Computed values

r²SCAN+rVV10 run on P2 Sr4 Te1 (space group Fd-3m, No. 227) finished: average vibrational frequency of the strontium atoms = 110 cm-1, average vibrational frequency of the phosphorus atoms = 211 cm-1, average vibrational frequency of the tellurium atoms = 79 cm-1
DFT-r2SCAN run on Cd2 O3 Zn1 (space group Imm2, No. 44) finished: average vibrational frequency of the cadmium atoms = 119 cm-1, average vibrational frequency of the zinc atoms = 177 cm-1, average vibrational frequency of the oxygen atoms = 408 cm-1
DFT-r2SCAN run on MnV4Se8 (space group F-43m) finished: average vibrational frequency of the manganese atoms = 185 cm-1, average vibrational frequency of the vanadium atoms = 219 cm-1, average vibrational frequency of the selenium atoms = 152 cm-1
DFT-r2SCAN run on skutterudite CoSb₃ finished: average vibrational frequency of the cobalt atoms = 237 cm-1, average vibrational frequency of the antimony atoms = 136 cm-1
r²SCAN+rVV10 run on BaAu2VSe4 (space group I222) finished: average vibrational frequency of the barium atoms = 65 cm-1, average vibrational frequency of the gold atoms = 68 cm-1, average vibrational frequency of the vanadium atoms = 241 cm-1, average vibrational frequency of the selenium atoms = 138 cm-1
r²SCAN+rVV10 run on Rb6CaI8 (space group R-3) finished: average vibrational frequency of the rubidium atoms = 67 cm-1, average vibrational frequency of the calcium atoms = 158 cm-1, average vibrational frequency of the iodine atoms = 60 cm-1
r²SCAN+rVV10 run on Ga2 S2 Se1 (space group I4₁md, No. 109) finished: average vibrational frequency of the gallium atoms = 182 cm-1, average vibrational frequency of the selenium atoms = 131 cm-1, average vibrational frequency of the sulfur atoms = 276 cm-1
DFT-r2SCAN run on Cr1 Sb1 Te1 (space group P2₁3, No. 198) finished: average vibrational frequency of the chromium atoms = 202 cm-1, average vibrational frequency of the antimony atoms = 119 cm-1, average vibrational frequency of the tellurium atoms = 117 cm-1
r²SCAN+rVV10 run on C₆H₄N₁₀S₂Zn (space group C2/c, No. 15) finished: average vibrational frequency of the zinc atoms = 184 cm-1, average vibrational frequency of the carbon atoms = 847 cm-1, average vibrational frequency of the nitrogen atoms = 702 cm-1, average vibrational frequency of the hydrogen atoms = 1643 cm-1, average vibrational frequency of the sulfur atoms = 222 cm-1
DFT-r2SCAN run on K1 Li1 O1 (space group Cmce, No. 64) finished: average vibrational frequency of the potassium atoms = 127 cm-1, average vibrational frequency of the lithium atoms = 484 cm-1, average vibrational frequency of the oxygen atoms = 296 cm-1
r²SCAN+rVV10 run on In2 Se3 (space group C2/m, No. 12) finished: average vibrational frequency of the indium atoms = 108 cm-1, average vibrational frequency of the selenium atoms = 132 cm-1
DFT-r2SCAN run on Eu1 Li1 P1 S4 (space group I4₁/acd, No. 142) finished: average vibrational frequency of the lithium atoms = 332 cm-1, average vibrational frequency of the europium atoms = 74 cm-1, average vibrational frequency of the phosphorus atoms = 413 cm-1, average vibrational frequency of the sulfur atoms = 235 cm-1